Computed values

hybrid DFT (HSE06) run on 4H-silicon carbide, pair made of a Mg-on-Si substitution and a S-on-C substitution finished: spin magnetic moment in the +1 charge state = 1 Bohr magnetons, spin magnetic moment in the 0 charge state = 0 Bohr magnetons
PBEsol+DMFT run on intermetallic Co3Pt3Ni2 (#69) finished: maximum long-time d-shell magnetic moment in the paramagnetic phase = 1.789 Bohr magnetons, largest instantaneous d-shell moment m_inst = 1.978 Bohr magnetons
r2SCAN+rVV10 run on Rh2RuTe6 (Pnma) finished: density = 8.33 g/cm³, energy relative to competing phases = 12 meV/atom, cohesive energy (E_coh) = 4.15 eV/atom, DOS at the Fermi level = 0.32 per eV per atom
DFT (r2SCAN) run on intermetallic Sr3Zn2Ga4 (#12) finished: unscreened Drude plasma energy = 3.64 eV, smallest principal Drude plasma energy ħω_p = 2.65 eV, lowest volume plasmon energy E_p = 11.23 eV, Q_LSP (−ε′/ε″) at 633 nm = 0.88, solar-weighted absorptance of an optically thick sample = 44 %, VLT (10 nm film) = 53 %
DFT (r2SCAN) run on BiNO5Sr (#8) (remark: signs depend on the cell's orientation) finished: piezoelectric polarisation per unit strain, e31 = 0.01 C/m2, piezoelectric polarisation per unit strain, e32 = -0.12 C/m2, piezoelectric polarisation per unit strain, e33 = -0.19 C/m2, piezoelectric polarisation per unit strain, e35 = 0.02 C/m2
DFT (r2SCAN) run on intermetallic SmPtGa (#62) finished: electronic density of states N(E_F) with SO coupling = 0.52 per eV per atom
PET-MAD-S 1.6 (machine-learned potential) run on intermetallic TiNbRu6 (#123), neutral Ru vacancy (next to 4 Nb and 8 Ru), 32-atom supercell, elemental reference states finished: E_f = 1.8 eV
DFT (r2SCAN) run on intermetallic SrRhAl9 (#194) finished: mean atomic volume = 18 A^3/atom
hybrid DFT (HSE06) run on intermetallic Ni2In (#227) (remark: doubtful: it includes the strain energy of another functional's geometry) finished: formation enthalpy = 0.0 eV/atom
hybrid DFT (HSE06) run on ordered Sr0.25Ca0.75O (#65) finished: magnetic moment per atom = 0.0 μ_B/atom
DFT (r2SCAN) run on intermetallic Zr2Au6Al (#12) finished: interband part of Im ε(ω) at a photon energy of 3 eV = 16, interband part of Im ε(ω) at a photon energy of 5 eV = 12
DFT (r2SCAN) run on Ni5PdZn6 (Cmmm) finished: ω_p = 6.17 eV, v_F,rms = 8.19 ×10⁵ m/s, ρ·λ = 10.9 ×10⁻¹⁶ Ω m², minimum plasma energy ħω_p = 5.20 eV, maximum plasma frequency = 7.65 eV, figure of merit ρλ along the optimal transport axis = 7.11 ×10⁻¹⁶ Ω m²